Simulation summary

Task: estimate the DFT-HSE06 result for a F-for-Te substitution (F(Te)) in monoclinic MgCd2Te3 (space group Cc) (site 4a at 0.38 0.42 0.13).
Answer: (1+/1-) transition level above the valence band 1.59 eV and (1+/1-) transition level below the conduction band 0.56 eV

Task: estimate the DFT-HSE06 result for an Y-for-Cd substitution (Y(Cd)) in hexagonal CdSe (space group P6_3mc) (site 2a at 0 0 0).
Answer: (1+/0) donor level above the valence band 1.54 eV and (1+/0) donor level below the conduction band 0.02 eV

Task: estimate the r2SCAN with HSE06 band edges result for a Mn-for-Sb substitution (Mn(Sb)) in trigonal Sr3Al3Ge2SbO14 (space group P321) (remark: further charges may be stable).
Answer: (1+/0) donor level above the valence band 1.04 eV, (1+/0) donor level below the conduction band 4.43 eV, (0/1-) acceptor level above the valence band 1.49 eV, (0/1-) acceptor level below the conduction band 3.98 eV and (1-/2-) double acceptor level above the valence band 4.60 eV

Task: estimate the r2SCAN with HSE06 band edges result for antisite S on the Zn sublattice (S(Zn)) in monoclinic Mg2ZnS3 (space group Cc).
Answer: (1-/2-) double acceptor level above the valence band 2.51 eV and (1-/2-) double acceptor level below the conduction band 1.59 eV

Q: What does DFT-r2SCAN give for a Zn-for-Ga substitution (Zn(Ga)) in glassy Ga2O3 (mean over sites) (remark: the same calculation in HSE06 failed its lab check; a learned potential made the glass)?
A: The (0/1-) acceptor level above the valence band is 0.47 eV.

Task: estimate the DFT-HSE06 result for a Li-for-Mg substitution (Li(Mg)) in tetragonal Mg6CdZnO8 (space group P4/mmm) (site 1a at 0 0 0).
Answer: (0/1-) acceptor level above the valence band 0.04 eV and (0/1-) acceptor level below the conduction band 2.92 eV

Q: What does DFT-HSE06 give for an O interstitial (O(i)) in monoclinic Sn(SeO3)2 (space group P2_1/c)?
A: The (2+/0) transition level above the valence band is 0.28 eV, the (2+/0) transition level below the conduction band is 4.67 eV, the (0/2-) transition level above the valence band is 3.62 eV and the (0/2-) transition level below the conduction band is 1.33 eV.

Q: What does r2SCAN with HSE06 band edges give for H at an interstitial site (H(i)) in tetragonal BaAgSeF (space group P4/nmm)?
A: The (1+/1-) transition level above the valence band is 1.42 eV and the (1+/1-) transition level below the conduction band is 0.84 eV.

Task: estimate the r2SCAN with HSE06 band edges result for a Mn-for-Sc substitution (Mn(Sc)) in trigonal Y2ScN3 (space group P-3m1) (remark: further charges may be stable).
Answer: (1+/0) donor level above the valence band 0.84 eV

Task: estimate the r2SCAN with HSE06 band edges result for an In interstitial (In(i)) in cubic CaIn2O4 (space group Fd-3m).
Answer: (1+/0) donor level above the valence band 3.51 eV and (1+/0) donor level below the conduction band 0.05 eV

Task: estimate the r2SCAN with HSE06 band edges result for a Co-for-Al substitution (Co(Al)) in κ-Al2O3 (site 4a at 0.18 0.66 0.01).
Answer: (1+/0) donor level above the valence band 1.43 eV, (1+/0) donor level below the conduction band 5.57 eV, (0/1-) acceptor level above the valence band 3.47 eV, (0/1-) acceptor level below the conduction band 3.53 eV, (1-/2-) double acceptor level above the valence band 6.06 eV and (1-/2-) double acceptor level below the conduction band 0.94 eV

Q: What does DD-RSH-CAM give for Cu on Mg's site in Li2MgBr4 (space group Cmmm)?
A: The (1+/0) donor level above the valence band is 0.66 eV, the (1+/0) donor level below the conduction band is 6.81 eV, the (0/1-) acceptor level above the valence band is 4.10 eV, the (0/1-) acceptor level below the conduction band is 3.36 eV, the (1-/3-) transition level above the valence band is 6.86 eV and the (1-/3-) transition level below the conduction band is 0.60 eV.

Q: What does DFT-HSE06 give for a vacancy on the S sublattice (V(S)) in rhombohedral TiS2 (space group R-3m) (remark: further charges may be stable)?
A: The (2+/1+) double donor level above the valence band is 0.64 eV, the (2+/1+) double donor level below the conduction band is 0.02 eV, the (1+/0) donor level above the valence band is 0.66 eV and the (1+/0) donor level below the conduction band is 0.00 eV.

Task: estimate the r2SCAN with HSE06 band edges result for Cl on O's site in aragonite CaCO3 (space group Pnma) (site 4c at 0.1 0.25 0.58).
Answer: (1+/1-) transition level above the valence band 3.29 eV and (1+/1-) transition level below the conduction band 2.92 eV

Task: estimate the DD-RSH-CAM result for antisite P on the In sublattice (P(In)) in CuAu-type InGaP2.
Answer: (2+/1+) double donor level above the valence band 1.07 eV, (2+/1+) double donor level below the conduction band 0.76 eV, (1+/0) donor level above the valence band 1.16 eV, (1+/0) donor level below the conduction band 0.67 eV, (0/1-) acceptor level above the valence band 1.77 eV and (0/1-) acceptor level below the conduction band 0.06 eV

Q: What does DFT-HSE06 give for Li at an interstitial site (Li(i)) in cubic PoO2 (space group Fm-3m)?
A: The (1+/0) donor level above the valence band is 2.58 eV and the (1+/0) donor level below the conduction band is 0.00 eV.

Task: estimate the r2SCAN+rVV10 with HSE06 band edges result for a vacancy on the Pa sublattice (V(Pa)) in cubic RbPaS3 (space group Pm-3m).
Answer: (1+/0) donor level above the valence band 0.48 eV, (1+/0) donor level below the conduction band 1.64 eV, (0/1-) acceptor level above the valence band 0.72 eV, (0/1-) acceptor level below the conduction band 1.40 eV, (1-/5-) transition level above the valence band 0.99 eV and (1-/5-) transition level below the conduction band 1.14 eV

Task: estimate the DFT-HSE06 result for Co on Ge's site in BaGe2O5 (space group Cmce) (site 8f at 0 0.17 0.82).
Answer: (1+/0) donor level above the valence band 0.40 eV, (1+/0) donor level below the conduction band 3.51 eV, (0/1-) acceptor level above the valence band 1.51 eV, (0/1-) acceptor level below the conduction band 2.40 eV, (1-/2-) double acceptor level above the valence band 3.17 eV and (1-/2-) double acceptor level below the conduction band 0.74 eV

Task: estimate the DD-RSH-CAM result for a Ta-for-Zn substitution (Ta(Zn)) in ZnSe.
Answer: (3+/2+) triple donor level above the valence band 0.66 eV, (3+/2+) triple donor level below the conduction band 2.40 eV, (2+/1+) double donor level above the valence band 1.13 eV and (2+/1+) double donor level below the conduction band 1.93 eV

Task: estimate the DFT-HSE06 result for a Mg-for-Sc substitution (Mg(Sc)) in monoclinic Sr6Sc2Al4O15 (space group C2).
Answer: (1+/1-) transition level above the valence band 0.93 eV and (1+/1-) transition level below the conduction band 4.85 eV

Q: What does DD-RSH-CAM give for Cu vacancy in Cu2MgTiS4 (space group I-42m)?
A: The (0/1-) acceptor level above the valence band is 0.90 eV and the (0/1-) acceptor level below the conduction band is 1.73 eV.

Q: What does DFT-HSE06 give for a Ni-for-In substitution (Ni(In)) in monoclinic BiInTeS2 (space group P2_1/m)?
A: The (3+/1+) transition level above the valence band is 0.26 eV, the (3+/1+) transition level below the conduction band is 1.35 eV, the (1+/1-) transition level above the valence band is 0.81 eV and the (1+/1-) transition level below the conduction band is 0.80 eV.

Task: estimate the DFT-HSE06 result for a vacancy on the O sublattice (V(O)) in tetragonal YBi(PO4)2 (space group I-4m2) (site 8i at 0.32 0 0.1) (remark: further charges may be stable).
Answer: (2+/0) transition level above the valence band 2.90 eV, (2+/0) transition level below the conduction band 3.34 eV, (0/1-) acceptor level above the valence band 4.99 eV, (0/1-) acceptor level below the conduction band 1.26 eV, (1-/2-) double acceptor level above the valence band 5.29 eV and (1-/2-) double acceptor level below the conduction band 0.95 eV

Task: estimate the DFT-HSE06 result for a vacancy on the Ca sublattice complexed with a F interstitial (V(Ca)–F(i)) in cubic CaF2 (remark: v_Ca–F_i(-3) may not be converged).
Answer: (2-/3-) triple acceptor level above the valence band 3.16 eV and (2-/3-) triple acceptor level below the conduction band 6.29 eV